Ca2SnO2S2 in C2/m, at 600 K by r2SCAN meta-GGA -> median mean free path (MFP) of heat-conducting phonons 6.0 nm, median heat-carrier speed 2.7 km s⁻¹, median heat-carrier lifetime 2.2 ps
MnCo2Ru3 in Amm2, No. 38 by DFT (PBEsol) -> density 11.23 g/cm³, ⟨dNN⟩ 2.503 Å, lattice parameter a 4.049 Å, b 2.602 Å, lattice constant c 13.36 Å, mean Ru–neighbor distance (12 nearest neighbors) 2.556 Å